First-principles data

r2SCAN+rVV10 shifted to the HSE06 gap run on YCuTe2 [P-421m] finished: calculated energy difference ΔE (absorption onset minus band gap) = 0.28 eV, photon energy hν at the 10 per micron onset of direct absorption = 2.28 eV, α_direct at λ = 589 nm = 2.7 per μm, ideal solar conversion efficiency of a 0.5 micron thick PV cell without phonon-assisted absorption = 24.3 %
r2SCAN+U shifted to the HSE06 gap run on Li3TiV4O8 [C2/m] finished: calculated energy difference ΔE (absorption onset minus band gap) = 0.03 eV, α_direct at λ = 589 nm = 34 per μm, ideal solar conversion efficiency of a 0.5 micron thick PV cell without phonon-assisted absorption = 32.2 %
r2SCAN shifted to the HSE06 gap run on Tl2Rh2PuO6 [C2/m] finished: calculated energy difference ΔE (absorption onset minus band gap) = 0.27 eV, photon energy hν at the 10 per micron onset of direct absorption = 1.71 eV, α_direct at λ = 589 nm = 9.5 per μm, ideal solar conversion efficiency of a 0.5 micron thick PV cell without phonon-assisted absorption = 23.0 %
r2SCAN shifted to the HSE06 gap run on monoclinic Eu2SiO4 finished: calculated energy difference ΔE (absorption onset minus band gap) = 0.49 eV, photon energy hν at the 10 per micron onset of direct absorption = 3.33 eV, α_direct at λ = 589 nm = 0.00 per μm, ideal solar conversion efficiency of a 0.5 micron thick PV cell without phonon-assisted absorption = 6.3 %
r2SCAN shifted to the HSE06 gap with spin–orbit coupling run on CsTlPb2Cl6 [Amm2] finished: calculated energy difference ΔE (absorption onset minus band gap) = 0.09 eV, photon energy hν at the 10 per micron onset of direct absorption = 3.45 eV, α_direct at λ = 589 nm = 0.00 per μm, ideal solar conversion efficiency of a 0.5 micron thick PV cell without phonon-assisted absorption = 15.7 %
r2SCAN shifted to the HSE06 gap run on AgPuO3 [Pnma] finished: calculated energy difference ΔE (absorption onset minus band gap) = 0.12 eV, photon energy hν at the 10 per micron onset of direct absorption = 2.27 eV, α_direct at λ = 589 nm = 3.7 per μm, ideal solar conversion efficiency of a 0.5 micron thick PV cell without phonon-assisted absorption = 21.4 %
r2SCAN shifted to the HSE06 gap run on CaCr2S4 [Imma] finished: calculated energy difference ΔE (absorption onset minus band gap) = 0.35 eV, photon energy hν at the 10 per micron onset of direct absorption = 2.44 eV, α_direct at λ = 589 nm = 0.048 per μm, ideal solar conversion efficiency of a 0.5 micron thick PV cell without phonon-assisted absorption = 15.4 %
r2SCAN+U shifted to the HSE06 gap run on CeFe2F8 [Cm] finished: calculated energy difference ΔE (absorption onset minus band gap) = 0.39 eV, photon energy hν at the 10 per micron onset of direct absorption = 1.66 eV, α_direct at λ = 589 nm = 0.00 per μm, ideal solar conversion efficiency of a 0.5 micron thick PV cell without phonon-assisted absorption = 5.3 %
r2SCAN+rVV10 shifted to the HSE06 gap run on Na2LaBiSe4 [P2/m] finished: calculated energy difference ΔE (absorption onset minus band gap) = 0.50 eV, photon energy hν at the 10 per micron onset of direct absorption = 3.08 eV, α_direct at λ = 589 nm = 0.00 per μm, ideal solar conversion efficiency of a 0.5 micron thick PV cell without phonon-assisted absorption = 8.8 %
r2SCAN shifted to the HSE06 gap run on TlEuMo2O8 [Pbcn] finished: calculated energy difference ΔE (absorption onset minus band gap) = 0.16 eV, photon energy hν at the 10 per micron onset of direct absorption = 6.04 eV, α_direct at λ = 589 nm = 0.00 per μm, ideal solar conversion efficiency of a 0.5 micron thick PV cell without phonon-assisted absorption = 7.9 %
r2SCAN+rVV10 shifted to the HSE06 gap run on In2Sn3Br8 [C2/m] finished: calculated energy difference ΔE (absorption onset minus band gap) = 0.12 eV, photon energy hν at the 10 per micron onset of direct absorption = 3.01 eV, α_direct at λ = 589 nm = 0.00 per μm, ideal solar conversion efficiency of a 0.5 micron thick PV cell without phonon-assisted absorption = 15.8 %
r2SCAN+rVV10 shifted to the HSE06 gap run on RbTlMoS4 [Cmcm] finished: calculated energy difference ΔE (absorption onset minus band gap) = 0.34 eV, photon energy hν at the 10 per micron onset of direct absorption = 1.89 eV, α_direct at λ = 589 nm = 12 per μm, ideal solar conversion efficiency of a 0.5 micron thick PV cell without phonon-assisted absorption = 24.6 %